1. Ag1 Cs2 O12 Pu3 [R-3m]: r2SCAN modulus of the Pu atomic spin moment with SO coupling 0.97 μB, total spin mag. moment incl. SO coupling 0.97 μB per formula unit
2. C20H22CuO4 [P-1]: r²SCAN+rVV10 effective DOS N_v (T = 300 K) 4.6e+20 cm^-3, energy offset ΔE to the next same-spin valence band 0.08 eV, ΔE to VB top of opposite spin 0.09 eV
3. Ag1 Ba2 P1 [R-3m]: r²SCAN+rVV10 ρ 4.55 g/cm³, energy above the convex hull of competing phases 133 meV/atom, cohesive energy per atom 3.55 eV per atom
4. Ga6 Ta5 [Cmmm], at 10 GPa: PBEsol V/N 15.3 Å³/atom
5. YCo3GeB [P6/mmm]: r2SCAN largest local spin moment inside an integration sphere 0.25 μB
6. amorphous 72SiO2–28ZnO (mol%): r²SCAN+rVV10 (remark: a learned potential made the glass) electronic dielectric constant 2.37, static dielectric constant κ 5.64
7. Br6 Na2 Pu1 [Pnnm]: r²SCAN+U ΔE_hull 0.0 meV/atom, ρ 4.22 g/cm³
8. C1 Te1 Y2 [P63/mmc]: r2SCAN optical absorption per unit volume of a small spherical particle in water between 400 and 700 nm 13 μm²/μm³, optical absorption per unit volume of a small spherical particle in water between 700 and 1350 nm 3.4 μm²/μm³